r²SCAN+U run on BaMnF4 (barium manganese fluoride) in I41/amd finished: electron mass (in the ab plane) = 0.66 m_e, electron mass (along c) = 0.67 m_e